At the r2SCAN+SOC level, orthorhombic V₃W₂Mo₃ (Immm) shows a cell volume V of 235.9 Å³ and a number of formula units Z of 2.
According to DFT (PBE), rhombohedral Hf₂Ti₃N₅ (R3̄m) has a cell volume V (hexagonal axes, 30 atoms) of 313.8 Å³.
At the PW91 level, hexagonal NaBaP (P6̄2m) shows a cell volume V of 261.0 Å³, a number of formula units Z of 3 and a volume per atom of 29.00 Å³.
According to r2SCAN meta-GGA, NaAuIn2 (Cmcm) has a cell volume V (16 atoms) of 369.9 Å³.
According to optB88-vdW, tetragonal HfZrIr₂As₂ (P4̄m2) has a cell volume V of 116.8 Å³ and a number of formula units Z of 1.
At the r2SCAN meta-GGA level, rhombohedral Sr₃W₂O₉ (R3̄c) shows a cell volume V (hexagonal axes) of 1121 Å³ and a number of formula units Z of 6.
According to DFT (PBEsol), hexagonal LaHg₂ (P6/mmm) has a cell volume V (Z = 1) of 75.61 Å³.
According to DFT-LDA, tetragonal Al₂GaAsP₂ (I4̄m2) has a cell volume V (Z = 2) of 249.8 Å³.
At the r2SCAN+U level, tetragonal Sr₂MnPaO₆ (I4/mmm) shows a cell volume V of 286.2 Å³ and a number of formula units Z of 2.
At the LAK level, TiPtSiGe (Pmc21) shows a cell volume V of 131.8 Å³ and a number of atoms in the cell of 8.
According to DFT (PBEsol), rhombohedral Pb₂HgSnTe₄ (R3m) has a cell volume V (hexagonal axes, Z = 3) of 748.3 Å³ and a volume per atom of 31.18 Å³.
At the HISS level, monoclinic Sc₆GeTe₃S₂ (C2) shows a cell volume V of 524.9 Å³ and a number of formula units Z of 2.